DFT results

formula & space group & method & result \\
\hline
Lu3Ni6Si2 & Im-3m & DFT-r2SCAN & cell volume (44 atoms) 634.0 Å³ \\
Zr$_{4}$C$_{3}$N & Pm$\bar{3}$m, #221 & DFT-r2SCAN & cell volume (Z = 1) 102.5 Å³ \\
ZrNb & P21/m & DFT-PBEsol & cell volume 78.62 Å³; number of formula units Z 2 \\
NiSbTe & P3m1, #156 & r²SCAN+rVV10 & cell volume 66.72 Å³; number of atoms in the cell 3; volume per atom 22.24 Å³ \\
CoNiB & Ima2, #46 & DFT-r2SCAN & cell volume 103.0 Å³; number of formula units Z 4; volume per atom 8.580 Å³ \\
AgGa$_{3}$As$_{2}$Te$_{2}$ & P$\bar{4}$m2, #115 & DFT-r2SCAN & cell volume 212.1 Å³; number of atoms in the cell 8 \\
NaZnF$_{3}$ & R3c, #161 & B3PW91 & cell volume (hexagonal axes, Z = 6) 371.6 Å³ \\
Li$_{4}$RhO$_{4}$ & P4$_{2}$/mnm, #136 & DFT-r2SCAN & cell volume 196.7 Å³; number of atoms in the cell 18; volume per atom 10.93 Å³ \\
MgSc$_{3}$GeN$_{5}$ & P2/m, #10 & DFT-r2SCAN & cell volume 921.6 Å³; number of atoms in the cell 80 \\
HfBr$_{2}$ & Fm$\bar{3}$m, #225 & MACE-MPA-0 (machine-learned potential) & cell volume (12 atoms) 289.7 Å³; volume per atom 24.14 Å³ \\
Cr$_{2}$O$_{3}$ & R$\bar{3}$, #148 & PBE+U & cell volume (hexagonal axes, 60 atoms) 625.2 Å³ \\
AlB$_{3}$As$_{4}$ & Pmm2, #25 & rev-vdW-DF2 & cell volume 316.4 Å³; number of formula units Z 2; volume per atom 19.78 Å³ \\
Li$_{2}$CrTiO$_{4}$ & Pnma, #62 & r²SCAN+U & cell volume (32 atoms) 290.9 Å³ \\
Ni$_{3}$Au$_{2}$Ag$_{3}$Sn$_{4}$ & P2/m, #10 & SevenNet-0 (machine-learned potential) & cell volume (Z = 1) 216.1 Å³ \\
RhCoPt$_{2}$ & C2/m, #12 & MACE-MPA-0 (machine-learned potential) & cell volume (Z = 2) 115.1 Å³ \\
YC2 & C2/m & DFT-PBEsol & cell volume 154.2 Å³; number of atoms in the cell 12 \\